DFT results

DFT (PBEsol) run on Ti₅Co₄Ag (P4/mmm) finished: unit cell volume (Z = 1) = 134.8 Å³, volume per atom = 13.48 Å³